Calculated properties

We ran HSE06+D3 on PtAl2Te4 (I4/m) and found that its unit-cell volume is 375.6 Å³ and its number of formula units Z is 2.

When CuNiF6 (P-1) is calculated with r2SCAN+U, the unit-cell volume (Z = 2) is 174.4 Å³ and the volume per atom is 10.90 Å³.

When V3Pd2 (I4/mmm) is calculated with PBEsol, the unit-cell volume is 136.0 Å³ and the number of formula units Z is 2.

When Ge5Si3 (Pm) is calculated with GFN1-xTB (tight binding), the unit-cell volume is 187.5 Å³, the number of formula units Z is 1 and the volume per atom is 23.43 Å³.

When Nb5As4Se (P-6m2) is calculated with PBEsol, the unit-cell volume (Z = 1) is 171.6 Å³.

We ran optB86b-vdW on zinc-blende BP (F-43m) and found that its unit-cell volume is 93.84 Å³ and its number of atoms in the cell is 8.

When Rb2PdSSe (Cm) is calculated with PET-MAD-S 1.6 (machine-learned potential), the unit-cell volume is 1114 Å³ and the number of formula units Z is 8.

When CuAgAl2Te4 (I-4) is calculated with vdW-DF-cx, the unit-cell volume (16 atoms) is 470.4 Å³.

We ran optB88-vdW on MgGeN2 (R3m) and found that its unit-cell volume (hexagonal axes) is 150.4 Å³, its number of atoms in the cell is 12 and its volume per atom is 12.53 Å³.

When Au3Ga (Pm-3m) is calculated with HSE06, the unit-cell volume is 68.77 Å³, the number of formula units Z is 1 and the volume per atom is 17.19 Å³.

When Cs4MoO4(O2) (C2) is calculated with r2SCAN+rVV10, the unit-cell volume (Z = 2) is 557.5 Å³.

When kagome metal CsTi3Bi5 is calculated with vdW-DF2, the unit-cell volume (Z = 1) is 309.9 Å³.